Simulation summary

compound & space group & system & method & remark & result \\
\hline
BaAuAl6 & P4/mmm & - & r²SCAN & - & field gradient Vzz (Ba) 5.46 ×10²¹ V/m²; field gradient's asymmetry (Ba) 0.00; quadrupole coupling size (Ba) 31.2 MHz; highest NQR line (Ba) 15.6 MHz \\
hafnium mercury boride HfHgB & P$\bar{3}$m1, trigonal & - & r²SCAN & - & formation energy -0.58 eV/atom \\
C$_3$H$_4$KN$_3$O$_4$ & C2/m, monoclinic & - & r2SCAN+rVV10 & - & electrons per atom (filled shells, N 2p) 4.0; band centre from the valence band top (filled shells, N 2p) -4.65 eV; electrons per atom (filled shells, H 1s) 0.4; band centre from the valence band top (filled shells, H 1s) -7.04 eV \\
2H-WTe$_2$ & - & Tm$_{\mathrm{W}}$ center, under the most favorable growth conditions for the defect & r2SCAN+rVV10 with HSE06 band edges & further charges may be stable & formation energy with Fermi level at valence band top (charge +1) 2.52 eV; formation energy with Fermi level at valence band top (charge 0) 2.63 eV; formation energy with Fermi level at valence band top (charge -1) 3.05 eV \\
magnesium niobium nitride Mg$_2$NbN$_3$ & C2/c, monoclinic & - & r²SCAN & - & density 4.89 g/cm³; energy above competing phases 16 meV/atom; cohesive energy 5.26 eV/atom \\
InGaAs$_2$ (100) [zincblende (110)]/CuInSe$_2$ (110) stack & - & - & r2SCAN+rVV10 with HSE06 band edges & - & valence offset (film less substrate) 0.348 eV; conduction offset (film less substrate) 0.165 eV \\
Mo$_2$N/GaSb (100) Schottky junction & - & - & r2SCAN with HSE06 band edges & this method failed its lab check & electron barrier 0.22 eV; hole barrier 0.31 eV \\
pyrochlore La2Hf2O7 & Fd-3m & interstitial Hf & r2SCAN with HSE06 band edges & further charges may be stable & transition level above valence band (+4/+3) 4.07 eV; transition level below conduction band (+4/+3) 1.91 eV; transition level above valence band (+3/+2) 4.10 eV; transition level below conduction band (+3/+2) 1.88 eV; transition level above valence band (+2/-2) 4.79 eV; transition level below conduction band (+2/-2) 1.19 eV \\
AuBrF$_6$ & P2$_1$, monoclinic & - & r2SCAN+rVV10 & - & bulk over shear modulus 2.34; longitudinal sound speed 2.26 km/s; transverse sound speed 1.18 km/s; mean sound speed 1.32 km/s; Debye temperature 159 K; minimum lattice thermal conductivity 0.42 W/(m K) \\
calcium titanium fluoride CaTiF$_6$ & Fm$\bar{3}$m, cubic & - & HSE06+BSE & - & binding energy of the lowest direct exciton 3.772 eV; energy of the lowest bright exciton 4.556 eV; refractive index at 589 nm with excitons 1.521 \\
calcium gallium silicide CaGaSi & Pmmm, orthorhombic & - & r²SCAN & - & formation energy -0.53 eV/atom \\
In$_5$AlAs$_4$Sb$_2$ & P3m1, trigonal & neutral V$_{\mathrm{In}}$ center (site 2 of 5), 36-atom simulation cell, with respect to the elemental phases & GGA-PBEsol & doubtful & formation energy 3.14 eV \\